Computed values

| Compound | Symmetry | Functional | Magnetisation [T] |
|---|---|---|---|
| monoclinic NaCr3V2Se8 | C2/m | r2SCAN meta-GGA | 0.51 |